Simulation summary

Crystal; Symmetry; Method; Result
hafnium nickel phosphide Hf3Ni7P4; C2/m; DFT-r2SCAN; "NN Ni–P separation 2.25 Å; NN Hf–P separation 2.68 Å"
intermetallic Ca6AuBi5; Cmmm; r²SCAN+rVV10; "NN Ca–Au separation 3.24 Å; NN Ca–Bi separation 3.27 Å"
Wadsley–Roth VNb9O25; -; DFT-r2SCAN; "NN V–O separation 1.71 Å; NN Nb–O separation 1.79 Å"
K3MgPu2O9; Cm; r²SCAN+U; "NN Pu–O separation 1.95 Å; NN Mg–O separation 2.09 Å; NN K–O separation 2.87 Å"
intermetallic Ba2ZnGa4Al3; P-4m2; DFT-r2SCAN; "NN Ga–Al separation 2.66 Å; NN Zn–Ga separation 2.67 Å; NN Ba–Ga separation 3.47 Å"
C6H8N12Zn; P-1; r²SCAN+rVV10; "NN C–H separation 1.08 Å; N–N nearest-neighbor distance 1.15 Å; NN C–N separation 1.32 Å; NN Zn–N separation 1.99 Å"
intermetallic DyCuSn; P6_3mc; DFT-r2SCAN; "NN Cu–Sn separation 2.69 Å; NN Dy–Cu separation 2.89 Å"
bismuth magnesium tantalum oxide BiMgTaO5; P2_1/c; DFT-r2SCAN; "NN Ta–O separation 1.81 Å; NN Mg–O separation 2.02 Å; NN Bi–O separation 2.13 Å"
ZnF2 (zinc(II) fluoride); P4_2/nmc; DFT-r2SCAN; NN Zn–F separation 1.96 Å
calcium zinc bismuth arsenide Ca2ZnBiAs; P2_1/m; r²SCAN+rVV10; "NN Zn–As separation 2.34 Å; NN Zn–Bi separation 2.69 Å; NN Ca–As separation 2.86 Å"
CdNa2OTe; P4/mmm; DFT-r2SCAN; "NN Cd–O separation 2.23 Å; NN Na–O separation 2.33 Å; NN Na–Te separation 3.22 Å"
intermetallic W2Rh; I4/mmm; DFT-r2SCAN; "Rh–Rh nearest-neighbor distance 2.72 Å; W–W nearest-neighbor distance 2.72 Å"
intermetallic V4W3Rh; Pmmm; DFT-r2SCAN; "NN V–W separation 2.61 Å; NN V–Rh separation 2.64 Å"
intermetallic CaCu4ZnGa2; R-3m; DFT-r2SCAN; "NN Cu–Zn separation 2.35 Å; NN Cu–Ga separation 2.41 Å; NN Ca–Cu separation 3.06 Å"
YRhPtIn; F-43m; DFT-r2SCAN; "NN Pt–In separation 2.89 Å; NN Rh–In separation 2.89 Å; NN Y–Rh separation 2.89 Å"
PbAg2SbCl8; P2/m; r²SCAN+rVV10; "NN Sb–Cl separation 2.57 Å; NN Ag–Cl separation 2.64 Å; NN Pb–Cl separation 2.78 Å"
lithium protactinium tin sulfide LiPaSnS4; Imma; r²SCAN+rVV10; "NN Li–S separation 2.54 Å; NN Pa–S separation 2.58 Å; NN Sn–S separation 2.83 Å"
Li6MnFe(CO3)2(PO4)2; Pm; r²SCAN+U; "NN C–O separation 1.27 Å; NN P–O separation 1.52 Å; NN Li–O separation 1.86 Å; NN Fe–O separation 2.03 Å; NN Mn–O separation 2.06 Å"
intermetallic Sr2Cu3Ga2; C2/m; DFT-r2SCAN; "NN Cu–Ga separation 2.45 Å; NN Sr–Cu separation 3.18 Å"
Ag2PdS2O8; P-1; DFT-r2SCAN; "NN S–O separation 1.46 Å; NN Pd–O separation 2.03 Å; NN Ag–O separation 2.42 Å"
lanthanum tin phosphide La6SnP4; Cmcm; r²SCAN+rVV10; "NN La–P separation 2.90 Å; NN La–Sn separation 3.24 Å"
Cu2GdLaO2S2; P4mm; DFT-r2SCAN; "NN Gd–O separation 2.26 Å; NN La–O separation 2.35 Å; NN Cu–S separation 2.38 Å"
intermetallic Zr2Ni6Al; P-3m1; DFT-r2SCAN; "NN Ni–Al separation 2.35 Å; NN Zr–Ni separation 2.68 Å"
intermetallic Sr2AgAuBi2; P3m1; r²SCAN+rVV10; "NN Ag–Bi separation 2.81 Å; NN Au–Bi separation 2.81 Å; NN Sr–Au separation 3.43 Å; NN Sr–Ag separation 3.44 Å"
HfZrSnC; P63mc; DFT-r2SCAN; "NN Hf–C separation 2.27 Å; NN Zr–C separation 2.32 Å; NN Hf–Sn separation 3.07 Å"
Cs3SrB2O6; P-3m1; DFT-r2SCAN; "NN B–O separation 1.38 Å; NN Sr–O separation 2.54 Å; NN Cs–O separation 3.05 Å"
C19H11Br2NO; P-1; r²SCAN+rVV10; "NN C–H separation 1.08 Å; NN C–O separation 1.22 Å; C–C nearest-neighbor distance 1.38 Å; NN C–N separation 1.40 Å; NN C–Br separation 1.90 Å"
yttrium rhodium phosphide YRh4P2; P4_2/mnm; DFT-r2SCAN; "NN Rh–P separation 2.40 Å; NN Y–P separation 2.87 Å"
CaKAsS4; P2_1/m; r²SCAN+rVV10; "NN As–S separation 2.15 Å; NN Ca–S separation 2.86 Å; NN K–S separation 3.20 Å"
intermetallic Sc3In2; R-3m; DFT-r2SCAN; NN Sc–In separation 2.97 Å
intermetallic NiRhPtAl; I-4m2; DFT-r2SCAN; "NN Ni–Pt separation 2.60 Å; NN Ni–Rh separation 2.60 Å; NN Rh–Al separation 2.60 Å"
intermetallic Y3Mg3CuGa2; P-62m; DFT-r2SCAN; "NN Mg–Cu separation 2.78 Å; NN Mg–Ga separation 2.83 Å; NN Y–Cu separation 3.03 Å"